Computed values

## BaSrCdSbP in #36
r2SCAN+rVV10 results
unit-cell volume (Z = 4): 633.8 Å³
volume per atom: 31.69 Å³

## PoPBr in #156
r2SCAN+D3(BJ) results
unit-cell volume (3 atoms): 83.40 Å³

## β1-NiZn in P4/mmm
r2SCAN results
unit-cell volume: 23.12 Å³
number of formula units Z: 1

## TaV2C2 in #70
r2SCAN results
unit-cell volume: 899.2 Å³
number of formula units Z: 16

## Bi2CrSe4 in #12
r2SCAN+rVV10 results
unit-cell volume (28 atoms): 723.8 Å³
volume per atom: 25.85 Å³

## Ta3Nb2Ni in #65
r2SCAN results
unit-cell volume (12 atoms): 200.9 Å³
volume per atom: 16.75 Å³

## Fe6InSb in #123
PET-OMat-S (machine-learned potential) results
unit-cell volume (8 atoms): 109.9 Å³
volume per atom: 13.74 Å³

## FeZrO4 in #13
r2SCAN+U results
unit-cell volume: 125.9 Å³
number of atoms in the cell: 12

## HfI2Cl2 in #65
r2SCAN+rVV10 results
unit-cell volume: 328.1 Å³
number of atoms in the cell: 10

## CuIn3P2Te2 in P-4m2
r2SCAN results
unit-cell volume (8 atoms): 223.5 Å³

## Hf4Pt3Pd in #6
HSE06 results
unit-cell volume: 149.0 Å³
number of formula units Z: 1

## vaterite calcium carbonate (Ama2 model)
HSE06 results
unit-cell volume (Z = 4): 251.4 Å³

## La3Se4 in #220
vdW-DF2 results
unit-cell volume: 829.6 Å³
number of formula units Z: 4

## Hf3TaC4 in #65
r2SCAN results
unit-cell volume: 193.3 Å³
number of formula units Z: 2
volume per atom: 12.08 Å³

## ordered BiSeI0.25Br0.75 in #8
r2SCAN+D3(BJ) results
unit-cell volume (24 atoms): 795.8 Å³
volume per atom: 33.16 Å³

## LuMgF5 in #15
r2SCAN results
unit-cell volume: 381.1 Å³
number of atoms in the cell: 28
volume per atom: 13.61 Å³